First-principles data

SrCoTeO5 in C2/c / r2SCAN+U / d ln μ/d ln V of the magnetic moment μ 0.02 / K 69.4 GPa
CaCoSnO4 in Imma / r2SCAN+U / conduction-band effective mass 0.40 mₑ
BeMgSn2As4 in I-4 / DFT-PBEsol / single-crystal elastic constant C13 44.89 GPa / single-crystal elastic constant C33 91.64 GPa / single-crystal elastic constant C44 38.19 GPa / Voigt-Reuss-Hill Poisson ratio ν_VRH 0.285 / longitudinal sound velocity v_l (polycrystalline) 4.497 km s⁻¹ / isotropic aggregate V_S 2.466 km s⁻¹
La2Pt2O5 in P42/m / r2SCAN shifted to the HSE06 gap / long-wavelength index of refraction 2.49 / optical permittivity ε_opt 6.18 / optical constant n at 589 nm 2.62 / optical birefringence (λ → ∞) 0.114 / refractive-index anisotropy at 589 nm 0.145 / Abbe number V_d 14
BaMnH2Cl8 in C2/m / DFT-HSE06 / calculated smallest valence-to-conduction band separation at the same k-point 2.07 eV
Zn(H2PO4)2·2H2O in P21/c / r2SCAN+rVV10 / hole effective mass along b 2.7 mₑ / hole mass 15° off the c-axis 3.9 mₑ / effective hole mass along a direction tilted 15° from the normal to the b–c plane 20 mₑ
P63/mmc AuSn(10-10) on I-42d ZnSnAs2(110) / r2SCAN+rVV10 (remark: this method failed a lab check: work of separation) / ideal work of separation (W_sep) 1.26 J m⁻²
CaLa3Rh4O14 in Pmma / DFT-r2SCAN / density 6.49 g/cm3 / energy relative to competing phases 22 meV atom⁻¹ / cohesion energy 5.54 eV/atom / DOS(E_F) 0.19 per eV per atom
Ca2Ge2Sb in P4/mbm / r2SCAN+rVV10 / mean Bader effective charge Q_B of Ca 1.38 e / mean Bader effective charge Q_B of Ge -1.08 e / mean Bader effective charge Q_B of Sb -0.61 e
orthorhombic perovskite LaInO3, In-site Co (Co(In)) / r2SCAN with HSE06 band edges / ZPL (e⁻ capture at q = +1) 2.81 eV
CuCoMnTe3 in P21/m / r2SCAN+rVV10 / saturation magnetic polarisation J_s 0.14 T / degree of spin polarisation at the Fermi energy 30 %
Zr3Ru2RhGa3 in P-62m / DFT-r2SCAN / Ga 4s PDOS per atom integrated over occupied states 1.1 / occupied Ga 4s band center relative to the Fermi level -6.88 eV / Ga 4p PDOS per atom integrated over occupied states 2.2 / occupied Ga 4p band center relative to the Fermi level -2.87 eV
AgAlSiSe4 in I-4, Si on the Al site (Si(Al)), defect formation energy minimized over growth conditions / r2SCAN+rVV10 with HSE06 band edges (remark: further charges may be stable) / E_form (E_F at midgap) 0.83 eV
ZnSO4(100) surface in Pnma, top layer O, then S and 3 O / DFT-r2SCAN / surface energy per unit area 0.8 J m⁻²
ScZr4Cu in P4/mmm / rVV10 / density of states within about 0.2 eV of the Fermi energy 1.260 states/eV per atom
pyrochlore Lu2Ti2O7 in Fd-3m / DFT-r2SCAN / density 7.41 g/cm3 / energy relative to competing phases 19 meV atom⁻¹ / cohesion energy 7.04 eV/atom; vs measured: density 7290 kg/m³
HfPt7Ge2 in I4/mmm / DFT-r2SCAN / minimum Pt–Ge interatomic distance 2.53 angstrom / minimum Hf–Pt interatomic distance 2.83 angstrom / Pt–Pt nearest-neighbor distance 2.83 angstrom
ordered Al0.6Ga0.4Sb0.4As0.6 in Cm, ε_biax = +0.5% in the (001) plane / DFT-HSE06 (remark: without LO-TO splitting) / ω_max(Γ) 355 1/cm
V3SBr6Cl in Cm / DFT-HSE06 / calculated smallest valence-to-conduction band separation at the same k-point 2.12 eV
AcPdTaO6 in P-31c / DFT-r2SCAN / average QTAIM atomic volume of Pd 11.0 Å3 / average QTAIM atomic volume of Ac 22.6 Å3 / average QTAIM atomic volume of Ta 9.0 Å3 / average QTAIM atomic volume of O 14.5 Å3
KCrP2S7 in C2 / DFT-r2SCAN / centroid of the K-projected phonon DOS 68 1/cm / centroid of the Cr-projected phonon DOS 227 1/cm / centroid of the P-projected phonon DOS 404 1/cm / centroid of the S-projected phonon DOS 246 1/cm
AsO2 in Pnma / r2SCAN + SOC / SOC-induced valence-band spin splitting 0.00 meV / α (VB spin splitting) 0.00 eV Å / SOC-induced conduction-band spin splitting 0.00 meV / conduction-band spin-splitting constant α 0.00 eV Å
AgSnF5 in C2/c / DFT-r2SCAN (remark: has imaginary modes; without LO-TO splitting) / ω_max(Γ) 607 1/cm
TiWCAs in P-6m2 / SCAN / density of states within about 0.2 eV of the Fermi energy 0.367 states/eV per atom